Calculated properties

r²SCAN gives RhPt$_3$ in Pm-3m a ⟨q$_{Bader}$⟩(Rh) of 0.28 e and a ⟨q$_{Bader}$⟩(Pt) of -0.09 e.
r2SCAN+U predicts that Sr$_{10}$Mg$_2$Fe$_3$Mo$_5$O$_{30}$ in P-1 has a ⟨q$_{Bader}$⟩(Sr) of 1.64 e, a ⟨q$_{Bader}$⟩(Mg) of 1.76 e, a ⟨q$_{Bader}$⟩(Fe) of 1.93 e, a ⟨q$_{Bader}$⟩(Mo) of 2.74 e and a ⟨q$_{Bader}$⟩(O) of -1.31 e.
r²SCAN predicts that La$_2$Mg$_4$RhCu in Amm2 has a ⟨q$_{Bader}$⟩(La) of 1.09 e, a ⟨q$_{Bader}$⟩(Mg) of 0.94 e, a ⟨q$_{Bader}$⟩(Rh) of -3.34 e and a ⟨q$_{Bader}$⟩(Cu) of -2.60 e.
r²SCAN gives CrFeP$_2$ in Pmn2$_1$ a ⟨q$_{Bader}$⟩(Cr) of 0.97 e, a ⟨q$_{Bader}$⟩(Fe) of 0.42 e and a ⟨q$_{Bader}$⟩(P) of -0.70 e.